DFT results

compound; space group; case; method; remark; result
monoclinic BiSr₄I₅; C2/m; Li-for-Sr substitution (Li_{Sr}), 4i Wyckoff site with reduced coordinates (0.5, 0, 0.76); r²SCAN+rVV10 with HSE06 band edges; further charges may be stable; "charge-state transition level (0/-) referenced to the VBM 0.56 eV; charge-state transition level (0/-) under the CBM 1.42 eV"
monoclinic Ag₂Cu₄Y₃; C2/m; -; DFT-r2SCAN; -; "CIELAB lightness L* 85; CIE a* -1; CIE 1976 b* coordinate 24; C* (CIELAB color) 24"
hexagonal FeHf₂As₂; P6₃/mmc; -; DFT-r2SCAN; -; "partial DOS of Hf 5d states at EF per eV and Hf atom 0.58; partial DOS of Fe 3d states at EF per eV and Fe atom 0.86; partial DOS of As 4s states at EF per eV and As atom 0.013; partial DOS of As 4p states at EF per eV and As atom 0.12"
rhombohedral Ga₄HgP₄S; R3m; -; AM05; -; effective mass of electrons 0.11 mₑ
tetragonal Al₂Pt₂Ba; P4/nmm; -; DFT-HSE06; -; electronic DOS in a window of about ±0.2 eV centered on the Fermi energy 0.476 states/eV per atom
inverse spinel cobalt gallate; Imma; -; r²SCAN+U; -; enthalpy of formation -1.93 eV atom⁻¹
C13H6S12; P-1; -; r²SCAN+D3(BJ); -; computed minimum direct band gap 1.310 eV
rhombohedral Fe₉W₂Nb; R-3m; -; DFT-r2SCAN; -; "niobium electric field gradient (Vzz) 8.09 ×10²¹ V/m²; EFG asymmetry (Nb) 0.00; Nb quadrupolar coupling constant CQ (absolute value) 62.6 MHz; highest Nb NQR frequency 10.4 MHz; tungsten electric field gradient (Vzz) 11.5 ×10²¹ V/m²; EFG asymmetry (W) 0.00"
tetragonal AlBiTeCl₄; I-4; -; HSE06 with spin-orbit coupling; -; "ΔEg (smallest vertical gap minus band gap, HSE06 with SOC) 0.03 eV; HSE06 band gap reduction due to spin-orbit coupling 1.43 eV"
orthorhombic TiNaCsO₃; Cmcm; -; derived from HSE06, and from the study of self-trapping (r²SCAN, with the carrier's self-interaction removed), with any spin-orbit correction; -; computed bandgap with any SOC correction, minus the depth of the electron polaron level 3.71 eV
monoclinic C₄H₁₂F₁₀N₂Th₂; P2₁/c; -; r²SCAN+rVV10; -; "elastic stiffness constant C11 85.9 GPa; elastic stiffness constant C12 33.7 GPa; elastic stiffness constant C13 39.8 GPa; elastic stiffness constant C22 84.4 GPa; elastic stiffness constant C23 40.3 GPa; elastic stiffness constant C33 101 GPa"
orthorhombic Sc₂CaSiN₄; Cmcm; -; r²SCAN + spin-orbit coupling; -; "VB spin splitting 0.00 meV; spin-splitting parameter α of the valence band 0.00 eV Å; energy separation of the spin-split conduction bands 0.00 meV; spin-splitting coefficient α for conduction electrons 0.00 eV Å"
C2H5N4O3PZn; P21/c; -; r²SCAN+rVV10; -; enthalpy of formation -0.76 eV atom⁻¹
silicon strontium boron oxynitride glass (Si₀.₆₆Sr₀.₂₆B₀.₀₈O₀.₇₃N₀.₆₄₇); -; -; r²SCAN+rVV10; a learned potential made the glass; "average nearest-neighbor bond length 2.051 Å; formation energy -2.148 eV atom⁻¹"
I41md TaAs(001) on P63/mmc Mg(10-10), fit 3; -; -; r²SCAN+rVV10; -; "minimum interfacial distance 2.68 Å; ΔΦ (TaAs relative to Mg) 0.717 eV"
orthorhombic Ta₂MgS₄; Imm2; -; DFT-HSE06; -; computed minimum direct band gap 0.903 eV
hexagonal Zr₆GeSb₂; P-62c; -; DFT-PBEsol; -; volume 21.3 Å³ per atom
Y2ZrSb3; I4/mmm; -; r²SCAN+rVV10; -; "interband part of Im ε(ω) at a photon energy of 3 eV 12; interband part of Im ε(ω) at a photon energy of 5 eV 9.0"
triclinic C₁₂H₁₃ClN₂OS; P-1; -; DFT-HSE06; -; "computed direct band gap 4.22 eV; computed fundamental gap including spin–orbit effects 4.21 eV"
trigonal HfZnN₂; P3m1; -; the RPA on formation and cohesion (on r²SCAN's orbitals); -; "cohesive energy in the random-phase approximation 5.35 eV atom⁻¹; RPA formation energy -1.10 eV atom⁻¹"
K2Sm2NpSe6; C2/m; -; r²SCAN+rVV10; -; E(VB) − E(VB−1) in the spin channel of the valence-band maximum 0.00 eV
orthorhombic PdSrSi₂; Cmcm; -; DFT-r2SCAN; -; "hyperbolic spectral bandwidth Δ(ħω) 0.00 eV; absorptive part ε2 of the interband dielectric function averaged from 800 to 2500 nm 22"
monoclinic Au₄Sr₃Ba₂; P2₁/c; -; DFT-r2SCAN; -; electronic density of states N(EF) with SO coupling 0.58 per eV per atom
monoclinic CrPSeS₃; C2/m; -; r²SCAN+rVV10; -; "Pugh ratio (K/G) 1.54; longitudinal sound velocity 4.18 km s⁻¹; shear sound velocity 2.46 km s⁻¹; average speed of sound 2.73 km s⁻¹; Debye temp. 295 K; minimal lattice thermal conductivity (k_min) 0.67 W/mK"